Computed values

With r2SCAN, we obtain for interstitial Pt in amorphous HfO2 (mean over sites, Fermi level at the valence band's top, against fcc Pt) (remark: the same calculation in HSE06 failed its lab check; a learned potential made the glass) a formation energy (charge +4) of -1.88 eV, a formation energy (charge +3) of -1.30 eV, a formation energy (charge +2) of -0.80 eV, a formation energy (charge +1) of 1.23 eV, a formation energy (charge 0) of 2.70 eV and a formation energy (charge -1) of 6.43 eV.